Nb2CdRa3O9 in P-3m1 / r²SCAN / Cd 4d orbital occupancy per atom: 9.9 / occupied Cd 4d band center relative to the valence band maximum: -6.29 eV / Nb 4d orbital occupancy per atom: 2.6 / occupied Nb 4d band center relative to the valence band maximum: -3.09 eV / O 2p orbital occupancy per atom: 5.1 / occupied O 2p band center relative to the valence band maximum: -1.70 eV
Ni8Sn2Ge in Immm / r²SCAN / Ge 4s orbital occupancy per atom: 1.5 / germanium 4s band centre (filled states only, Fermi level at zero): -9.89 eV / Ge 4p orbital occupancy per atom: 3.2 / germanium 4p band centre (filled states only, Fermi level at zero): -4.39 eV
ThTe2I2 in C2/m / r2SCAN+rVV10 / Th 6d orbital occupancy per atom: 2.5 / Th 5f orbital occupancy per atom: 0.6 / occupied Th 5f band center relative to the valence band maximum: -1.44 eV / Te 5s orbital occupancy per atom: 1.8 / occupied Te 5s band center relative to the valence band maximum: -10.39 eV / Te 5p orbital occupancy per atom: 4.1
Sc10Sn4N3 in I4/mmm / r²SCAN / N 2p orbital occupancy per atom: 4.2 / nitrogen 2p band centre (filled states only, Fermi level at zero): -4.74 eV